Calculated properties

Within PBEsol+U, Cs2UO4 (I4/mmm) is found to have a unit cell volume of 285.3 Å³, a number of formula units Z of 2 and a volume per atom of 20.38 Å³.
LaAgAl (P-62m) was studied in r2SCAN meta-GGA, where its unit cell volume (9 atoms) equals 214.2 Å³.
GaIn3As4 (P-3m1) was studied in GGA-PBEsol, where its unit cell volume equals 174.7 Å³ and its number of atoms in the cell equals 8.
Within r2SCAN+rVV10, PbI2 (Pmma) is found to have a unit cell volume of 523.2 Å³, a number of formula units Z of 4 and a volume per atom of 43.60 Å³.
ZrMnFeP2 (F222) was studied in MACE-MPA-0 (machine-learned potential), where its unit cell volume equals 258.7 Å³, its number of formula units Z equals 4 and its volume per atom equals 12.93 Å³.
Within GGA-PBEsol, γ-Ge3N4 (Fd-3m) is found to have a unit cell volume of 558.0 Å³ and a number of atoms in the cell of 56.
Within GGA-PBEsol, AgAlO2 (I-42d) is found to have a unit cell volume of 199.8 Å³, a number of formula units Z of 4 and a volume per atom of 12.49 Å³.
Sc5MgSi (P2_1/m) was studied in r2SCAN meta-GGA, where its unit cell volume (Z = 2) equals 323.4 Å³ and its volume per atom equals 23.10 Å³.
MnSiO3 (R-3) was studied in vdW-DF2, where its unit cell volume (hexagonal axes, Z = 6) equals 303.6 Å³ and its volume per atom equals 10.12 Å³.
Within PET-MAD-S 1.6+D3(BJ) (machine-learned potential), SnSSe (Cm) is found to have a unit cell volume (18 atoms) of 441.7 Å³.
Within PET-OMat-S (machine-learned potential), Ag2CuAl2 (C2/m) is found to have a unit cell volume of 155.7 Å³, a number of formula units Z of 2 and a volume per atom of 15.57 Å³.
SnTiSSe3 (Pm) was studied in r2SCAN+rVV10, where its unit cell volume (6 atoms) equals 143.1 Å³.
Li2HgSiS2Se2 (Fmm2) was studied in r2SCAN meta-GGA, where its unit cell volume (32 atoms) equals 712.6 Å³.
Within r2SCAN meta-GGA, CuSeS (P2/m) is found to have a unit cell volume (Z = 2) of 108.5 Å³.
La (Im-3m) was studied in r2SCAN meta-GGA, where its unit cell volume (2 atoms) equals 76.51 Å³.
Ag8Li (P-3m1) was studied in GGA-PBEsol, where its unit cell volume (9 atoms) equals 148.3 Å³ and its volume per atom equals 16.48 Å³.
tetragonal HfO2 was studied in r2SCAN meta-GGA, where its unit cell volume equals 66.54 Å³, its number of atoms in the cell equals 6 and its volume per atom equals 11.09 Å³.
SrYAgSe3 (Cmcm) was studied in r2SCAN meta-GGA, where its unit cell volume equals 619.0 Å³ and its number of atoms in the cell equals 24.
InAlSe2 (I4/mcm) was studied in r2SCAN+rVV10, where its unit cell volume equals 405.4 Å³ and its number of formula units Z equals 4.
Within r2SCAN meta-GGA, SrCPH6I3 (Pm) is found to have a unit cell volume (12 atoms) of 277.6 Å³.
La2GeF2 (P-3m1) was studied in r2SCAN+rVV10, where its unit cell volume equals 110.9 Å³ and its number of atoms in the cell equals 5.
Within vdW-DF-cx, TaZrTe2S2 (P2/m) is found to have a unit cell volume of 145.2 Å³ and a number of atoms in the cell of 6.
CuPtSe3 (C2/m) was studied in r2SCAN meta-GGA, where its unit cell volume equals 405.4 Å³ and its number of formula units Z equals 4.
NiAl2 (Fm-3m) was studied in MS-PBEl, where its unit cell volume equals 181.1 Å³ and its number of atoms in the cell equals 12.